First-principles data

| crystal | symmetry | functional | remark | result |
|---|---|---|---|---|
| Zr8Nb7PdC16 | P-1 | DFT (r2SCAN) | - | net moment per formula unit 0.00 μB |
| Y4GaSbN | Cmcm | DFT (r2SCAN) | - | net magnetic moment 0.60 μB/formula unit |
| Li2AgNpS4 | P2/m | DFT (r2SCAN) | - | total magnetic moment 2.03 μB/formula unit |
| Co4PtNi5 | C2/m | DFT (r2SCAN) | another spin order may be lower | total spin moment 11.42 μB per formula unit |
| LaHg2F7 | Immm | DFT (r2SCAN) | - | net moment per formula unit 0.00 μB |
| Sr4MgPd | F-43m | DFT (r2SCAN) | the magnetic order is undecided | total magnetic moment 0.54 μB per formula unit |
| Ca2ZrO4 | P4122 | hybrid DFT (HSE06) | - | total magnetic moment per formula unit 0.00 Bohr magnetons |
| BiMnSe3 | P21/m | DFT (r2SCAN) | - | magnetic moment 3.63 μB per formula unit |